First-principles data

Calculations on trigonal barium iridium platinum oxide BaIrPtO6 [P312, trigonal] with PBEsol yield a conventional cell volume of 136.2 Å³ and a number of formula units Z of 1.
Calculations on Ni2BeGe [Fm-3m] with r2SCAN yield a unit cell volume of 167.8 Å³ and a number of formula units Z of 4.
With r2SCAN+rVV10, we obtain for olivine-type BeAl2O4 a cell volume V of 226.2 Å³, a number of formula units Z of 4 and a volume per atom of 8.080 Å³.
With PBEsol, we obtain for rhombohedral Ti-Mn-Fe compound Ti2Mn3Fe [R-3m, rhombohedral] a unit-cell volume (hexagonal axes) of 219.6 Å³ and a number of formula units Z of 3.
With SevenNet-0 (machine-learned potential), we obtain for Ba4In2O [I41/amd] (remark: doubtful: it relaxed to a cell whose proportions differ from the given one's by over 8%) a conventional cell volume (28 atoms) of 988.1 Å³.
Calculations on orthorhombic Ba2SbAsO7 [Imma, orthorhombic] with r2SCAN yield a volume of the unit cell of 610.6 Å³ and a number of formula units Z of 4.
With PET-MAD-S 1.6 (machine-learned potential), we obtain for rhombohedral CdHgSeTe [R3m, rhombohedral] a volume of the unit cell (hexagonal axes, 12 atoms) of 387.4 Å³.
With HSE06+D3, we obtain for orthorhombic barium cadmium antimonide BaCdSb2 [Imm2, orthorhombic] a unit cell volume of 480.5 Å³ and a number of atoms in the cell of 16.
Calculations on trigonal rubidium lanthanum silver antimonide RbLaAg2Sb2 [P-3m1, trigonal] with r2SCAN+rVV10 yield a unit cell volume of 181.5 Å³, a number of atoms in the cell of 6 and a volume per atom of 30.25 Å³.
Calculations on tetragonal beryllium zinc selenide BeZnSe2 [P-4m2, tetragonal] with PBEsol yield a cell volume V of 77.97 Å³, a number of atoms in the cell of 4 and a volume per atom of 19.49 Å³.
With Tersoff (force field), we obtain for hexagonal diamond Si [P63/mmc, hexagonal] a unit-cell volume of 80.14 Å³ and a number of atoms in the cell of 4.
Calculations on triclinic thallium zirconium sulfide Tl4ZrS4 [P-1, triclinic] with r2SCAN+rVV10 yield a cell volume V (45 atoms) of 1185 Å³.
Calculations on orthorhombic barium lead titanium oxide BaPbTi2O6 [Amm2, orthorhombic] with r2SCAN yield a volume of the unit cell (20 atoms) of 260.8 Å³ and a volume per atom of 13.04 Å³.
Calculations on monoclinic Zn2SnGeN4 [Pc, monoclinic] with PET-OMat-S+D3(BJ) (machine-learned potential) yield a volume of the unit cell of 200.2 Å³, a number of atoms in the cell of 16 and a volume per atom of 12.52 Å³.
Calculations on orthorhombic Ge23Si4 [Imma, orthorhombic] with r2SCAN+rVV10 yield a conventional cell volume of 2398 Å³ and a number of formula units Z of 4.
With r2SCAN, we obtain for tetragonal lanthanum niobium oxide LaNbO4 [I41/a, tetragonal] a cell volume V (Z = 4) of 338.8 Å³.
Calculations on trigonal europium tin phosphide EuSn2P2 [P-3m1, trigonal] with r2SCAN yield a volume of the unit cell (5 atoms) of 135.8 Å³.
With MACE-MPA-0+D3(BJ) (machine-learned potential), we obtain for RbCdPO4 [I-4] a volume of the conventional unit cell (Z = 2) of 268.3 Å³ and a volume per atom of 19.17 Å³.
Calculations on cubic Ti-Pt-Pb compound TiPtPb [F-43m, cubic] with LDA yield a cell volume (12 atoms) of 238.1 Å³.
With r2SCAN, we obtain for cubic nickel titanium germanide Ni2TiGe [Fm-3m, cubic] a volume of the conventional unit cell of 197.9 Å³ and a number of formula units Z of 4.
With r2SCAN+SOC, we obtain for monoclinic Ta-V-W compound TaVW2 [P2/m, monoclinic] a volume of the conventional unit cell of 62.89 Å³ and a number of formula units Z of 1.
With LDA, we obtain for tetragonal tungsten molybdenum oxide WMoO6 [P4mm, tetragonal] a unit-cell volume of 108.8 Å³ and a number of formula units Z of 1.
Calculations on monoclinic gadolinium bismuth sulfide GdBiS3 [Cm, monoclinic] with PBEsol yield a unit cell volume (Z = 4) of 569.0 Å³.
Calculations on rhombohedral europium zinc sulfide EuZnS2 [R-3m, rhombohedral] with MACE-MPA-0 (machine-learned potential) yield a unit cell volume (hexagonal axes, 12 atoms) of 251.4 Å³.
With r2SCAN, we obtain for BaPb4WO8 [P-4n2] a volume of the unit cell of 560.0 Å³ and a number of atoms in the cell of 28.
Calculations on rhombohedral indium thallium fluoride InTlF6 [R-3, rhombohedral] with LDA (remark: doubtful: it relaxed to a cell whose proportions differ from the given one's by over 8%) yield a unit cell volume (hexagonal axes, 24 atoms) of 329.0 Å³.
With LDA, we obtain for tetragonal MgSc2SiN4 [I-42m, tetragonal] a unit cell volume (Z = 2) of 196.1 Å³.
Calculations on monoclinic ruthenium germanide RuGe2 [C2/m, monoclinic] with r2SCAN yield a cell volume V of 186.7 Å³ and a number of formula units Z of 4.
With PET-OMat-S (machine-learned potential), we obtain for orthorhombic Hf-Ir-Co-In compound HfIrCoIn [Imm2, orthorhombic] a unit-cell volume of 131.6 Å³ and a number of formula units Z of 2.
Calculations on orthorhombic BaF2 [Pnma, orthorhombic] with PBEsol yield a volume of the conventional unit cell of 209.5 Å³ and a number of formula units Z of 4.
With MACE-MPA-0+D3(BJ) (machine-learned potential), we obtain for monoclinic ZrSn3S7Se [Pm, monoclinic] a cell volume V of 270.8 Å³ and a number of atoms in the cell of 12.
Calculations on monoclinic Al4NPAs2 [Pm, monoclinic] with GFN1-xTB (tight binding) yield a unit-cell volume (8 atoms) of 151.5 Å³ and a volume per atom of 18.93 Å³.